Computed values

crystal & space group & system & method & remark & result \\
\hline
CuAu$_4$Al$_2$ & R$\bar{3}$m & - & r²SCAN & - & shear modulus μ 30.8 GPa; elastic modulus (E) 85.7 GPa; Poisson ratio (ν) 0.39; crystallographic density D$_x$ 13.1 g/cc; bulk modulus B 131 GPa; universal elastic anisotropy index 1.3 \\
trechmannite (AgAsS$_2$) & - & positive charge carriers (holes) & HSE06 + spin-orbit coupling & - & thermopower S with 1e+18 carriers/cm³ at 300 K 715 μV K⁻¹; thermopower S with 1e+19 carriers/cm³ at 300 K 516 μV K⁻¹; thermopower S with 1e+20 carriers/cm³ at 300 K 320 μV K⁻¹; thermopower S with 1e+21 carriers/cm³ at 300 K 127 μV K⁻¹ \\
Mn$_3$CrO$_6$ & R$\bar{3}$ & - & r2SCAN+U and HSE06 & - & ε$_s$ 20.3 \\
K$_2$Hg$_3$Te$_2$ & C2/m & - & r2SCAN+rVV10 & - & electron effective mass m$_e$* along the b direction 0.16 m_e; electron effective mass along c 0.21 m_e; electron effective mass perpendicular to the bc plane 0.61 m_e \\
Mo$_2$SnN & R3m & - & PET-OMat-S (machine-learned potential) & - & minimum optical phonon frequency ω$_{min}$ at the Γ point (imaginary modes negative) 76.92 1/cm \\
TiSiO4 & P21 & - & B1WC & - & calculated band gap 5.25 eV \\
SrRhPF & P4/nmm & - & r²SCAN & - & CIELAB lightness L* 64; a* (CIELAB colour) -11; CIELAB yellow-blue coordinate b* 2; colour coordinate C* (CIELAB) 11 \\
ZnAl3 & Pm-3m & (311) surface & r²SCAN & - & work function φ 4.33 eV \\
Al4PAs3 & Pmm2 & - & PET-MAD-S 1.6 (machine-learned potential) & - & Hill-averaged shear modulus G$_H$ 41.85 GPa; Young's modulus E in the Hill approximation 104.8 GPa; Poisson's ratio (Voigt–Reuss–Hill average) 0.252; empirically predicted hardness H$_V$ 6.320 GPa; v$_L$ (polycrystal) 6.108 km s⁻¹; aggregate shear-wave velocity V$_S$ 3.517 km s⁻¹ \\
C14H14BrFO & P1 & - & r2SCAN + spin-orbit coupling & - & spin-orbit-induced spin splitting in the valence band 0.00 meV; spin-splitting energy ΔE (CB) 0.00 meV \\
SrBi$_2$O$_6$ & P$\bar{3}$1m & Cl$_\text{O}$ & HSE & further charges may be stable & E(+/-) - E$_{VBM}$ 2.75 eV; E$_{CBM}$ - E(+/-) 0.02 eV \\
Cs4CuAgAs2 & C2/m, No. 12 & at 300 K & r2SCAN+rVV10 & - & 50% thermal conductivity accumulation frequency at 100 nm grain size 28 1/cm; 90% thermal conductivity accumulation frequency at 100 nm grain size 66 1/cm \\
hexagonal potassium bismuthide & P6$_3$/mmc & - & r2SCAN+rVV10 & - & C$_{11}$ 25.4 GPa; C$_{12}$ 10.4 GPa; C$_{13}$ 3.4 GPa; C$_{33}$ 27.8 GPa; C$_{44}$ 4.8 GPa \\
SrPdGa & Pnma & - & r²SCAN & - & interband imaginary permittivity ε″ at 0.5 eV 61; interband imaginary permittivity ε″ at 0.75 eV 42; interband imaginary permittivity ε″ at 1 eV 32; interband imaginary permittivity ε″ at 1.25 eV 24; interband imaginary permittivity ε″ at 1.5 eV 18; interband imaginary permittivity ε″ at 2 eV 15 \\
BaMnV$_2$O$_8$ & C2/m & - & r2SCAN+U & - & rate of change of the band gap with pressure 45.1 meV/GPa; calculated volume deformation potential of the band gap a$_V$ -2.23 eV; calculated slope of the minimum direct gap vs. ln(V/V$_0$) -2.32 eV; d ln M/d ln V 0.04; bulk modulus B 49.5 GPa \\
SrGaSi & P$\bar{6}$m2 & - & r²SCAN & - & maximum ρλ over the transport axes 35.8 ×10⁻¹⁶ Ω m² \\
Li4Ti3S8 & R-3m & - & r²SCAN & - & E$_f$ -1.50 eV atom⁻¹ \\
Cd$_2$Zn$_4$S$_5$Se & R3m & - & Stillinger-Weber (force field) & without LO-TO splitting & highest Γ-point phonon frequency 454 1/cm \\
Bi6MgO8(SO4)2 & C2 & Fe on Mg's site & r2SCAN with HSE06 band edges & - & unpaired electron number in the q = +2 state 4; unpaired electron number in the q = +1 state 5; unpaired electron number in the q = 0 state 4 \\
Ca$_3$Al$_4$Si$_6$ & P$\bar{3}$m1 & - & r²SCAN & - & average volume per atom 21.0 A^3/atom \\
TaIr$_5$Al$_4$ & P4/mmm & Ta$_\text{Al}^{0}$ (site 1 of 2), 40-atom cell, chemical potentials of the pure elements & r2SCAN+SOC & doubtful: it includes the strain energy of another functional's geometry & formation energy 1.30 eV \\
Zr3NiPtAuAl3 & P-6 & - & r²SCAN & metallic, and in good metals electrons carry most of the heat & K/μ 2.31; speed of sound (longitudinal) 5.30 km s⁻¹; transverse speed of sound 2.78 km s⁻¹; Debye velocity 3.11 km s⁻¹; θ$_D$ 357 K; κ$_{min}$ 0.90 W/mK \\
C$_8$H$_{14}$N$_2$O$_9$Sr & C2/c & - & r2SCAN+rVV10 & - & conduction-band effective mass 12.00 m_e \\
ZnMnTe$_2$ & P$\bar{4}$m2 & - & r2SCAN+rVV10 and PBEsol+U & - & ε$_s$ 10.2 \\